Calculated properties

DFT-r2SCAN gives the (10-3) surface of Ag2NiF6 (P21/c) a surface energy of 0.4 J/m2.
DFT-r2SCAN predicts that a (0001)-oriented surface of BiTiRuO<sub>6</sub> (P312) has a surface energy of 0.6 J/m2.
DFT-r2SCAN gives a (01-15)-oriented surface of Y<sub>2</sub>Al<sub>2</sub>C<sub>3</sub> (R-3m) a surface energy of 1.3 J/m2.
DFT-r2SCAN gives a (110)-oriented surface of Zr<sub>2</sub>RhAu<sub>3</sub> (P4mm) a surface energy of 1.4 J/m2.